Computed values

| Formula | Space group | Functional | Result |
|---|---|---|---|
| orthorhombic Mn(HF2)2 | Fddd, orthorhombic | r2SCAN+U+rVV10 | conventional cell volume 511.8 Å³; number of formula units Z 8 |
| orthorhombic InGaSe2S | Cmc2_1, orthorhombic | rev-vdW-DF2 | conventional cell volume 495.4 Å³; number of atoms in the cell 20 |
| monoclinic Pt3Pd4NiSi8 | Pm, monoclinic | LDA | conventional cell volume 226.8 Å³; number of formula units Z 1 |
| rock-salt AgCl | - | r2SCAN | conventional cell volume 170.2 Å³; number of formula units Z 4 |
| BaPo2 | P42/mnm | rev-vdW-DF2 | conventional cell volume 301.9 Å³; number of atoms in the cell 6 |
| rhombohedral CaPd3V4O12 | R-3, rhombohedral | r2SCAN+U | conventional cell volume (hexagonal axes) 611.4 Å³; number of atoms in the cell 60 |
| orthorhombic LiH2PO4 | Pna2_1, orthorhombic | r2SCAN | conventional cell volume 326.1 Å³; number of atoms in the cell 32 |
| monoclinic Sr2TiIrO6 | C2/m, monoclinic | r2SCAN | conventional cell volume 241.2 Å³; number of formula units Z 2 |
| Ni3V2O8 | Cmce | rVV10 | conventional cell volume (Z = 4) 565.8 Å³; volume per atom 10.88 Å³ |
| BeTiN2 | P21/c | r2SCANh | conventional cell volume (Z = 4) 147.7 Å³ |
| trigonal K3NaHg8 | P3m1, trigonal | PBE | conventional cell volume (12 atoms) 375.5 Å³; volume per atom 31.29 Å³ |
| tetragonal Sc3Al2N5 | I4/mmm, tetragonal | PBE | conventional cell volume 209.0 Å³; number of atoms in the cell 20; volume per atom 10.45 Å³ |
| trigonal CuLuSe2 | P3m1, trigonal | HSE06 | conventional cell volume 112.6 Å³; number of atoms in the cell 4 |
| tetragonal HfZr2TiO8 | I-42m, tetragonal | r2SCAN | conventional cell volume 263.4 Å³; number of formula units Z 2 |
| rhombohedral CBrN | R3m, rhombohedral | LDA | conventional cell volume (hexagonal axes, Z = 3) 176.9 Å³; volume per atom 19.65 Å³ |
| MgHN | Ama2 | PBEsol | conventional cell volume 114.1 Å³; number of formula units Z 4 |
| rhombohedral Zn3Al3N5 | R3m, rhombohedral | HSE06 | conventional cell volume (hexagonal axes, 33 atoms) 362.0 Å³ |
| Li5ON | R-3m | r2SCAN | conventional cell volume (hexagonal axes, Z = 12) 695.5 Å³ |
| triclinic RuV2O5 | P-1, triclinic | HSE06 | conventional cell volume (32 atoms) 319.4 Å³ |
| orthorhombic MgZn3Se2Te2 | Amm2, orthorhombic | vdW-DF3-opt1 | conventional cell volume 422.2 Å³; number of formula units Z 2 |
| tetragonal LiInS2 | I4/mcm, tetragonal | r2SCAN | conventional cell volume 333.4 Å³; number of formula units Z 4 |
| tetragonal Ni4MnFe3 | I4/mmm, tetragonal | PBE | conventional cell volume 184.3 Å³; number of formula units Z 2 |
| tetragonal Pd5Ag4 | I4/mmm, tetragonal | PET-MAD-S 1.6 (machine-learned potential) | conventional cell volume 287.1 Å³; number of atoms in the cell 18 |
| A15 Zr3Au | - | r2SCAN+D4 | conventional cell volume 166.2 Å³; number of atoms in the cell 8 |
| tetragonal HfGeO4 | P-4m2, tetragonal | SevenNet-l3i5+D3(BJ) (machine-learned potential) | conventional cell volume 63.76 Å³; number of formula units Z 1; volume per atom 10.63 Å³ |
| trigonal Hf2ZrC2N | P-3m1, trigonal | PBEsol | conventional cell volume (6 atoms) 72.95 Å³ |
| triclinic Rh(O2)F4 | P-1, triclinic | r2SCAN+rVV10 | conventional cell volume (7 atoms) 97.30 Å³ |
| monoclinic Cd2I3Br | Pm, monoclinic | r2SCAN+D3(BJ) | conventional cell volume 415.4 Å³; number of atoms in the cell 12 |
| PtHg4Cu3 | Pmmm | SevenNet-0 (machine-learned potential) | conventional cell volume 139.8 Å³; number of formula units Z 1 |
| hexagonal BaCaSe2 | P6_3/mmc, hexagonal | SCAN | conventional cell volume (8 atoms) 246.0 Å³ |
| InAlB2Sb4 | Pmm2 | PBEsol | conventional cell volume 193.9 Å³; number of atoms in the cell 8 |
| hexagonal Ti4AlGeN2 | P-6m2, hexagonal | r2SCAN | conventional cell volume 103.1 Å³; number of formula units Z 1; volume per atom 12.89 Å³ |